When ZnPd3Fe2 (space group P4/mmm, No. 123) is calculated with WC, the net magnetic moment is 1.11 μB/atom.
When ordered Ta0.5Nb0.5Mn2 (space group P-3m1, No. 164) is calculated with DFT-r2SCAN, the quadrupole coupling size (Nb) is 27.8 MHz and the highest NQR line (Nb) is 4.46 MHz.
When ScBa5S6 (space group C2/m, No. 12) is calculated with r2SCAN+rVV10, the unscreened plasma energy of free electrons is 2.17 eV, the least unscreened plasma energy over polarisations is 1.87 eV, the lowest plasmon is 1.11 eV, the width of clear window above plasmon is 1.93 eV, the sunlight absorbed by an opaque piece is 79 % and the daylight through a 10 nm film is 95 %.
We ran HSE03 on a neutral N vacancy (site 4 of 5) in Ga6N5As (space group Cm, No. 8) (24 atoms per supercell) and found that its density of states within about 0.4 eV of the Fermi level is 0.152 states/eV per atom.
When Bi2Ba7AsO2 (space group I4/mmm, No. 139) is calculated with r2SCAN+rVV10, the resistivity times mean free path along worst axis is 126 ×10⁻¹⁶ Ω m².
When CoFe2ScC (space group P4/mmm, No. 123) is calculated with r2SCAN+rVV10, the net magnetic moment is 1.00 μB/atom.
When Ni6OF11 (space group Amm2, No. 38) is calculated with r2SCAN+U shifted to the HSE06 gap, the calculated onset above band gap is 0.80 eV, the onset of direct absorption at 10 per μm is 3.75 eV, the direct absorption at 589 nm is 0.00 per μm and the efficiency of an ideal solar cell 0.5 μm thick by direct absorption is 1.8 %.
When Y3AsP2 (space group I4/mmm, No. 139) is calculated with DFT-r2SCAN, the formation energy is -1.85 eV/atom.
When rutile ruthenium(IV) oxide is calculated with r2SCAN+rVV10 (remark: the same as without the splitting, since it is a metal in r²SCAN+rVV10), the highest phonon at Γ with LO-TO splitting is 720 cm⁻¹.
We ran GAM on BaSrOTe (space group P4/nmm) (1 + 1 superlattice) and found that its volume is 31.5 Å³/atom.
We ran DFT-r2SCAN on MoAg4 (space group I4/m) and found that its density of states within about 0.2 eV of the Fermi level is 0.451 states/eV per atom, its spin polarisation near the Fermi level is 7.90 % and its largest spin moment on one atom is 2.698 μB.
When (Ta2O5)0.418(HfO2)0.255(ZrO2)0.255(SiO2)0.071 glass is calculated with r2SCAN+rVV10 (remark: a learned potential made the glass), the harmonic heat capacity (100 K) is 0.133 J/(g K), the harmonic heat capacity (150 K) is 0.197 J/(g K), the harmonic heat capacity (200 K) is 0.247 J/(g K), the harmonic heat capacity (250 K) is 0.284 J/(g K), the harmonic heat capacity (300 K) is 0.313 J/(g K) and the harmonic heat capacity (400 K) is 0.351 J/(g K).
When CsAgZnS2 (space group Cmme) is calculated with r2SCAN+rVV10, the formation energy is -0.93 eV/atom.
When TaNi3 (space group Pmmn) is calculated with DFT-r2SCAN, the density is 12.39 g/cm³, the energy above competing phases is -68 meV/atom, the cohesive energy is 5.79 eV/atom and the states at Fermi level is 0.59 per eV per atom.
When Th3As5S (space group P21/c, No. 14) is calculated with DFT-r2SCAN, the shear modulus is 47 GPa and the Young's modulus is 119 GPa.
When Ta3Cu (space group Cmmm) is calculated with DFT-r2SCAN, the mean Bader charge (Ta) is 0.22 e and the mean Bader charge (Cu) is -0.65 e.
We ran DFT-r2SCAN on cesium metaarsenite (space group P3121, No. 152) and found that its hole mass (harmonic mean over directions) is 0.782 m_e.
We ran SevenNet-l3i5 (machine-learned potential) on MgNa2Cl4 (space group Cmmm, No. 65) and found that its volume is 25.1 Å³/atom.
When antiperovskite Ca3SnO (space group Pm-3m) is calculated with optB88-vdW, the longitudinal speed of sound in a polycrystal is 5.731 km/s, the transverse speed of sound in a polycrystal is 3.606 km/s and the elastic Debye temperature is 419.7 K.
We ran DFT-r2SCAN on ordered Hg0.2Cd0.8Te(121) surface (space group I-4, No. 82) and found that its surface energy is 0.33 J/m2.
We ran DFT-r2SCAN on TaKP2 (space group I-42d, No. 122) (remark: doubtful) and found that its mean electronic relative permittivity is 11.20 and its long-wavelength refractive index (mean over directions) is 3.346.
When Pb4SBr6 (space group Cm, No. 8) is calculated with r2SCAN+rVV10, the mean electron effective mass is 0.37 m_e.
We ran DFT-r2SCAN on Gd2OSe2 (space group Pnma, No. 62) (T = 300 K) and found that its cubic forces at classical thermal displacements percent of harmonic is 16, its four phonon percent of heat carrying phonons scattering is 5 and its tunnelling percent of conductivity is 5.
When Tc2WTi(311) surface (space group Fm-3m, No. 225) is calculated with DFT-r2SCAN, the surface energy is 3.54 J/m2.